According to DFT-r2SCAN, Rh3Ir2Pd in P4/mmm, no. 123 has a unit-cell volume (Z = 1) of 84.48 Å³ and a volume per atom of 14.08 Å³. At the DFT-r2SCAN level, LiIr3O8 in P21/c, no. 14 shows a unit-cell volume of 248.9 Å³ and a number of atoms in the cell of 24.